DFT results

GGA-PBEsol predicts that Cu₃VSe₂Te₂ (space group I4̄m2, no. 119) has a me* of 1.29 m_0.
r²SCAN+U predicts that CoGaO₃ (space group R3̄, no. 148) has a me* of 2.00 m_0.
r2SCAN meta-GGA gives RbIrS₂ (space group P3̄m1, no. 164) a me* of 0.45 m_0.
r2SCAN meta-GGA predicts that NaCu₂AsSe₄ (space group I4̄2m, no. 121) has a me* of 0.16 m_0.